Q: What does r2SCAN give for Ti3Zn2Ga (space group Cmmm)?
A: The lowest Γ-point phonon frequency excluding acoustic modes (imaginary reported as negative) is 125.9 1/cm.

Task: estimate the PBEsol result for ordered Mg0.5Cd0.5O (space group R3m) (at p = 8 GPa).
Answer: lowest Γ-point phonon frequency excluding acoustic modes (imaginary reported as negative) 63.54 1/cm

Task: estimate the HSE06 result for CdZn4O5 (space group R3m) (+2% biaxial strain in the (0001) plane).
Answer: lowest Γ-point phonon frequency excluding acoustic modes (imaginary reported as negative) 44.88 1/cm

Task: estimate the LDA result for Rb2AgTlI4 (space group P2/m) (at the lattice parameters of Rb2KTlI4).
Answer: lowest Γ-point phonon frequency excluding acoustic modes (imaginary reported as negative) -44.85 1/cm

Q: What does PBEsol give for PdNiSi2 (space group P4/mmm) (remark: doubtful: it relaxed to a cell whose proportions differ from the given one's by over 8%)?
A: The lowest Γ-point phonon frequency excluding acoustic modes (imaginary reported as negative) is 81.66 1/cm.

Task: estimate the PBEsol result for B20 MnSi (ε_biax = +1.5% in the (001) plane).
Answer: lowest Γ-point phonon frequency excluding acoustic modes (imaginary reported as negative) 206.9 1/cm

Task: estimate the SevenNet-0 (machine-learned potential) result for FeCr2SnO6 (space group R3).
Answer: lowest Γ-point phonon frequency excluding acoustic modes (imaginary reported as negative) 130.0 1/cm

Task: estimate the r2SCAN result for Sr2Cr3As2O2 (space group I-4m2) (ε_biax = -1% in the (001) plane).
Answer: lowest Γ-point phonon frequency excluding acoustic modes (imaginary reported as negative) 61.84 1/cm

Q: What does HSE06 give for SiC (space group P3m1) (uniaxially strained by +3% along [11-20])?
A: The lowest Γ-point phonon frequency excluding acoustic modes (imaginary reported as negative) is 168.6 1/cm.

Task: estimate the r2SCAN result for CuAuSn (space group I4/mmm) (ε_biax = +1.5% in the (001) plane).
Answer: lowest Γ-point phonon frequency excluding acoustic modes (imaginary reported as negative) 14.12 1/cm

Q: What does r2SCAN+rVV10 give for Hf2SSeTe2 (space group P3m1)?
A: The lowest Γ-point phonon frequency excluding acoustic modes (imaginary reported as negative) is 20.08 1/cm.

Q: What does optB88-vdW give for TiIr3 (space group Pm-3m) (at the lattice parameters of TiNi3)?
A: The lowest Γ-point phonon frequency excluding acoustic modes (imaginary reported as negative) is 197.5 1/cm.

Task: estimate the r2SCAN result for MgSn4Se5 (space group R-3m) (ε_biax = -0.5% in the (0001) plane).
Answer: lowest Γ-point phonon frequency excluding acoustic modes (imaginary reported as negative) 18.33 1/cm

Task: estimate the PET-OMAD-S (machine-learned potential) result for Cd3Sn2SeTe4 (space group I4mm) (on the lattice of Pb3Sn2SeTe4) (remark: doubtful: a control may not isolate what it is meant to, or may not be quite as described).
Answer: lowest Γ-point phonon frequency excluding acoustic modes (imaginary reported as negative) -72.98 1/cm

Task: estimate the PET-OMAD-S (machine-learned potential) result for Ta3Ir (space group Pm-3n) (at the lattice parameters of Mo3Ir).
Answer: lowest Γ-point phonon frequency excluding acoustic modes (imaginary reported as negative) 122.8 1/cm

Task: estimate the PBEsol result for wurtzite BeSe.
Answer: lowest Γ-point phonon frequency excluding acoustic modes (imaginary reported as negative) 94.39 1/cm, lattice thermal conductivity (κ_xx + κ_yy + κ_zz)/3 at 300 K 88.50 W/mK, κ_ph(300 K) perpendicular to the c axis 89.66 W/mK, lattice thermal conductivity κ_L along c at 300 K 86.18 W/mK and direction-averaged lattice contribution to the thermal conductivity at 300 K with every element isotopically pure 201.9 W/mK

Task: estimate the r2SCAN result for In2Te5 (space group I4/m).
Answer: lowest Γ-point phonon frequency excluding acoustic modes (imaginary reported as negative) 45.86 1/cm, average high-frequency dielectric constant 11.40 and direction-averaged n(0) 3.377

Task: estimate the r2SCAN+D3(BJ)-ATM result for RbCsAuBi (space group Ama2).
Answer: lowest Γ-point phonon frequency excluding acoustic modes (imaginary reported as negative) 26.05 1/cm

Q: What does PBEsol give for Al4TiGeO10 (space group Amm2) (at the lattice parameters of Al4HfTiO10)?
A: The lowest Γ-point phonon frequency excluding acoustic modes (imaginary reported as negative) is 116.3 1/cm.

Task: estimate the PET-MAD-S 1.6 (machine-learned potential) result for Ta2W2Ru (space group C2/m).
Answer: lowest Γ-point phonon frequency excluding acoustic modes (imaginary reported as negative) 106.9 1/cm

Q: What does r2SCAN give for TaNbMn (space group Imma) (remark: doubtful)?
A: The lowest Γ-point phonon frequency excluding acoustic modes (imaginary reported as negative) is 88.16 1/cm.

Q: What does HSE06 give for Ag3PO4 (space group P-3m1)?
A: The lowest Γ-point phonon frequency excluding acoustic modes (imaginary reported as negative) is 24.53 1/cm.

Q: What does SevenNet-0 (machine-learned potential) give for Hf2SnAs3 (space group P-4m2)?
A: The lowest Γ-point phonon frequency excluding acoustic modes (imaginary reported as negative) is 27.87 1/cm.

Q: What does PBEsol give for CsPbBr3 (space group Cmcm)?
A: The lowest Γ-point phonon frequency excluding acoustic modes (imaginary reported as negative) is 24.16 1/cm, the average high-frequency dielectric constant is 4.254 and the direction-averaged n(0) is 2.062.

Q: What does r2SCAN give for AgGaSe2 (space group R-3m)?
A: The lowest Γ-point phonon frequency excluding acoustic modes (imaginary reported as negative) is 47.34 1/cm.

Task: estimate the r2SCAN result for MgPdGa (space group I4mm).
Answer: lowest Γ-point phonon frequency excluding acoustic modes (imaginary reported as negative) 141.0 1/cm

Task: estimate the rVV10 result for TiPt2Se3Te3 (space group P3m1) (at the lattice parameters of HfPt2Se3Te3).
Answer: lowest Γ-point phonon frequency excluding acoustic modes (imaginary reported as negative) 21.82 1/cm

Q: What does HSE06 give for AuGeAs2 (space group C2/m) (+1.5% biaxial strain in the (010) plane, other dimensions held)?
A: The lowest Γ-point phonon frequency excluding acoustic modes (imaginary reported as negative) is -69.78 1/cm.

Q: What does SevenNet-l3i5 (machine-learned potential) give for La2Ru3Co (space group R-3m)?
A: The lowest Γ-point phonon frequency excluding acoustic modes (imaginary reported as negative) is -80.05 1/cm.

Task: estimate the EAM (force field) result for MgZr4Co5 (space group P4/mmm).
Answer: lowest Γ-point phonon frequency excluding acoustic modes (imaginary reported as negative) 59.45 1/cm

Q: What does N12 give for MgHg4STe4 (space group Imm2)?
A: The lowest Γ-point phonon frequency excluding acoustic modes (imaginary reported as negative) is 13.87 1/cm.

Q: What does HSE06 give for NiAuPb2 (space group P-3m1) (-3.6% (10-10) biaxial strain, out-of-plane dimension fixed)?
A: The lowest Γ-point phonon frequency excluding acoustic modes (imaginary reported as negative) is 89.05 1/cm.